{"compound": "BaAl₂HfO₆(0 0 1) surface", "space_group": "P1̄, No. 2", "method": "the study of adsorption in HSE06 (starting from r2SCAN's structures)", "adsorption energy of F by HSE06 [eV]": 2.40}